Computed values

MgGa₂F₆ [No. 15], (11-1)-oriented surface, outermost layer a half-occupied layer of Ga₂F₂, subsurface Ga, from the bulk band edges
functional: hybrid DFT (HSE06)
E_vac − E_VBM: 7.80 eV